When Nb₂Br₈Cl [P-1] is calculated with r²SCAN+rVV10, the net magnetization is 0.0 μB per atom.
We ran MS2 on Zr₄C₂NO [R-3m] and found that its calculated bandgap is 0.0 eV.
We ran HSE06 on HfW3C2N2 [R-3m] (on the lattice of HfTi3C2N2) and found that its calculated bandgap is 0.0 eV.
When HfLuB₄ [Pmmm] is calculated with LDA (remark: without LO-TO splitting), the ω_max(Γ) is 818 cm-1.